Computed values

Calculations on electrons in TlCdCl3 (Pnma) with r2SCAN + spin-orbit coupling yield a Seebeck coefficient at 300 K (doping 1e+18 per cm³) of -543 μV/K, a Seebeck coefficient at 300 K (doping 1e+19 per cm³) of -344 μV/K, a Seebeck coefficient at 300 K (doping 1e+20 per cm³) of -148 μV/K and a Seebeck coefficient at 300 K (doping 1e+21 per cm³) of -24 μV/K.
With r2SCAN+U+rVV10, we obtain for the (10-10) surface of hexagonal perovskite barium nickel trioxide (spin polarisation off) a surface ionization energy of 4.22 eV.
Calculations on hexagonal SnInY4C2 (P-6m2) with r2SCAN yield a formation energy of -0.60 eV per atom.
Calculations on the Y–F complex (Y_Ti–F_O) in anatase titanium(IV) oxide (I4_1/amd) with HSE06 yield a binding energy (positive if they attract) (Fermi level at mid-gap) of 0.50 eV, a binding energy (positive if they attract) (Fermi level at the conduction band's bottom) of 0.50 eV and a binding energy (positive if they attract) (between neutral defects) of 3.21 eV.
With r2SCAN+rVV10, we obtain for PdHfSe2 (P21/c) a formation energy of -1.02 eV per atom.
With r2SCAN, we obtain for cubic Ag16Ca6N (Im-3m) a nearest neighbours (Ca–N) of 2.50 Å and a nearest neighbours (Ag–Ag) of 2.79 Å.
With r2SCAN, we obtain for orthorhombic Sn2Ca3O7 (Cmc2_1) (300 K) a lattice thermal conductivity of 4.8 W/(m K), an isotopically pure lattice thermal conductivity of 4.8 W/(m K), a lattice thermal conductivity in 100 nm grains of 3.4 W/(m K), a lattice thermal diffusivity of 1.9 mm²/s, an isochoric heat capacity of 2.53 MJ/(m³ K) and a heat capacity weighted anharmonic linewidth percent of frequency of 2.0.
Calculations on orthorhombic Ni4PdCoMn2 (Pmmm) with r2SCAN yield a density of states within about 0.4 eV of the Fermi level of 0.611 states/eV per atom, a spin polarisation near the Fermi level of -41.87 % and a largest spin moment on one atom of 3.739 μB.
With r2SCAN shifted to the HSE06 gap, we obtain for monoclinic InLiGe2O6 (C2/c) a refractive index at long wavelengths of 1.77, an electronic permittivity of 3.14, a refractive index at 589 nm of 1.80, a birefringence at long wavelengths of 0.016, a birefringence at 589 nm of 0.016 and a Abbe number of 42.
With r2SCAN+rVV10, we obtain for Sr4GeP4 (P42/nmc) a mean Bader basin volume (Sr) of 20.1 Å³, a mean Bader basin volume (Ge) of 15.2 Å³ and a mean Bader basin volume (P) of 37.0 Å³.
With HSE06, we obtain for tetragonal FeBeN2 (I-42d) a calculated band gap of 0.00 eV.
With r2SCAN+rVV10, we obtain for monoclinic Al2SeS2 (C2/m) (300 K) a median speed (heat carriers along the worst direction) of 1.4 km/s and a median lifetime (heat carriers along the worst direction) of 12 ps.
With r2SCAN, we obtain for triclinic Al3Sr3N5 (P-1) a rms displacement along one axis at 0 K (Sr) of 0.041 Å, a rms displacement along one axis at 0 K (Al) of 0.043 Å and a rms displacement along one axis at 0 K (N) of 0.056 Å.
Calculations on triclinic Hf2ON2 (P1) with r2SCAN yield an energy above hull of 5 meV/atom, a cohesive energy of 7.49 eV/atom, a density of 10.49 g/cm³ and a formation energy with spin-orbit coupling of -2.461 eV/atom.
Calculations on interstitial P in alpha-Si3N4 (P31c) (in the growth that favours it most) with r2SCAN with HSE06 band edges (remark: further charges may be stable) yield a formation energy with Fermi level at valence band top (charge +3) of 0.19 eV, a formation energy with Fermi level at valence band top (charge +2) of 0.85 eV, a formation energy with Fermi level at valence band top (charge +1) of 2.83 eV, a formation energy with Fermi level at valence band top (charge 0) of 5.36 eV, a formation energy with Fermi level at valence band top (charge -1) of 8.86 eV and a formation energy with Fermi level at valence band top (charge -2) of 13.79 eV.
Calculations on orthorhombic Ni4Co2Sr3P6 (Immm) with r2SCAN yield a largest spin moment within a sphere of 1.11 μB.
With r2SCAN, we obtain for orthorhombic GaAg5Ba6 (Immm) a states at the Fermi level per eV per atom of its element (Ba 5d) of 1.07, a states at the Fermi level per eV per atom of its element (Ag 4d) of 0.036, a states at the Fermi level per eV per atom of its element (Ga 4s) of 0.031 and a states at the Fermi level per eV per atom of its element (Ga 4p) of 1.13.
With r2SCAN+rVV10, we obtain for Pt3P4 (P-1) a formation energy of -0.64 eV per atom.
With r2SCAN, we obtain for the (01-12) surface of rhombohedral Ga2Ir5Ca2 (R-3m) a surface energy of 1.73 J/m².
Calculations on neutral Ar in an interstitial position in rhombohedral AlAuS2 (R-3m) (relative to the pure elements, supercell of 64 atoms) with PBEsol yield a formation energy of 2.29 eV.
Calculations on tetragonal AuNi4Y2As3 (P-4m2) with r2SCAN yield a volume of 16.2 Å³ per atom.
With r2SCAN, we obtain for hexagonal Al3Pd2Ce (P6/mmm) a colour CIELAB (L*) of 73, a colour CIELAB (a*) of 10, a colour CIELAB (b*) of 8 and a colour CIELAB (C*) of 13.
Calculations on Ga5In3N8 (P3m1) with r2SCAN (remark: doubtful) yield a mean electronic relative permittivity of 6.606 and a long-wavelength refractive index (mean over directions) of 2.570.
Calculations on C9H11MnN9O2 (C2/c) with r2SCAN+rVV10 yield a shear modulus of 7.3 GPa, a Young's modulus of 19.2 GPa, a Poisson ratio of 0.32, a density of 1.80 g/cm³, a hydrostatic bulk modulus of 17.2 GPa and a universal anisotropy index of 2.7.
Calculations on orthorhombic MnTlCl4 (Cccm) with HSE06 yield a calculated band gap of 1.43 eV.
With r2SCAN + spin-orbit coupling, we obtain for monoclinic VPbLiO4 (P2_1/m) a valence spin splitting of 0.00 meV, a valence spin splitting coefficient α of 0.00 eV Å, a conduction spin splitting of 0.00 meV and a conduction spin splitting coefficient α of 0.00 eV Å.
With r2SCAN with HSE06 band edges, we obtain for a Nb-for-Ti substitution in cubic TiMg6O8 (Fm-3m) (remark: further charges may be stable) a unpaired electrons (charge +1) of 0.00 and a unpaired electrons (charge 0) of 1.
Calculations on rhombohedral InZr2B (R-3m) with MACE-MPA-0 (machine-learned potential) yield an elastic constant C44 of 27.42 GPa, a Poisson's ratio (Hill average) of 0.322, a longitudinal speed of sound in a polycrystal of 4.144 km/s, a transverse speed of sound in a polycrystal of 2.125 km/s and an elastic Debye temperature of 263.1 K.
With HSE06 with spin-orbit coupling, we obtain for Bi2In2Se5 (P-3m1) a band gap by HSE06 with spin-orbit coupling of 0.14 eV and an inversion energy by HSE06 (negative if inverted) of 0.14 eV.
With HSE06, with r2SCAN's spin-orbit correction, we obtain for monoclinic HfPb5O8 (P2/m) (light: 450, lifetime: 1, gap: HSE06, bands: semilocal) a calculated band gap in the cell of 2.52 eV.
Calculations on PdRh3Te8 (C2/m) with r2SCAN+rVV10 yield a colour CIELAB (L*) of 81, a colour CIELAB (a*) of -1, a colour CIELAB (b*) of 0.00 and a colour CIELAB (C*) of 1.
Calculations on the H–N complex (H_i–N_O) in B1 magnesium monoxide with PBE0 (remark: N_O–H_i(+4) may not be converged) yield a transition level above valence band (+4/+1) of 0.43 eV.